Simulation summary

According to r2SCAN with HSE06 band edges, AlN(0001) covered by ZrMo2 (remark: this method failed its lab check) has a Schottky barrier Φn of 2.93 eV and a Schottky barrier Φp of 2.68 eV.